First-principles data

According to LDA, TlIn4I2Br3 (space group Imm2) has a volume of the conventional unit cell (Z = 2) of 697.7 Å³ and a volume per atom of 34.89 Å³.
At the PET-OMat-S (machine-learned potential) level, NiAs-type NiBi shows a volume of the conventional unit cell of 78.23 Å³, a number of formula units Z of 2 and a volume per atom of 19.56 Å³.
At the r2SCAN+D3(BJ) level, In4Te2SeS (space group P3m1) shows a volume of the conventional unit cell of 254.0 Å³ and a number of atoms in the cell of 8.
According to r2SCAN+rVV10, TaSiTe (space group P4/nmm) has a volume of the conventional unit cell (Z = 2) of 125.9 Å³ and a volume per atom of 20.98 Å³.
At the PBEsol level, La2YSc (space group Pmmm) (remark: doubtful: it relaxed to a cell whose proportions differ from the given one's by over 8%) shows a volume of the conventional unit cell (Z = 1) of 122.5 Å³ and a volume per atom of 30.62 Å³.
At the MACE-MPA-0 (machine-learned potential) level, Sc2AlN3 (space group C2/m) shows a volume of the conventional unit cell (Z = 4) of 252.6 Å³ and a volume per atom of 10.53 Å³.
According to r2SCAN+rVV10, delafossite CuAlO2 (space group R-3m) has a volume of the conventional unit cell (hexagonal axes) of 117.8 Å³ and a number of atoms in the cell of 12.
According to r2SCAN, Zr6Re2Os (space group Cmcm) has a volume of the conventional unit cell of 704.9 Å³ and a number of formula units Z of 4.